DFT results

Crystal; Symmetry; Method; Result
CsB3O5; P212121; r2SCAN meta-GGA; "powder SHG coefficient 0.97 pm/V; maximum second-order NLO coefficient d for co-polarized fundamental and SH waves 1.33 pm/V; Miller's rule coefficient Δ 0.326 pm/V"
2D heterostructure GaS/ZrSe2; -; HSE06 with r2SCAN's spin-orbit shift; "theoretical bandgap of ZrSe2 1.075 eV; theoretical bandgap of GaS 3.297 eV"
ordered K0.875Li0.125Si; Pa-3; HSE06 hybrid DFT; "theoretical smallest direct gap 2.36 eV; theoretical band gap including spin-orbit coupling 2.30 eV"
LiAgBr2; P3m1; r2SCAN+rVV10; "me* in the ab plane 0.34 mₑ; me* along c 0.32 mₑ"